* Sr₈Pd₂Ga (Cm): DFT-r2SCAN g(E_F) 0.54 per eV per atom
* Pt₉AuGa₂ (P4/mmm): DFT-r2SCAN g(E_F) 0.96 per eV per atom
* Mo₂As₃ (C2/m): DFT-r2SCAN g(E_F) 0.36 per eV per atom
* La₃YRh₈ (R3m): DFT-r2SCAN g(E_F) 0.42 per eV per atom
* yttrium hexaboride (Pm3̄m): DFT-r2SCAN g(E_F) 0.11 per eV per atom
* Ni₇AsP₂ (I4/mmm): DFT-r2SCAN g(E_F) 0.72 per eV per atom
* YMgCu₁₀ (Pmmm): DFT-r2SCAN g(E_F) 0.38 per eV per atom
* Sr2LaPt4Ga3 (P-4m2): DFT-r2SCAN g(E_F) 0.65 per eV per atom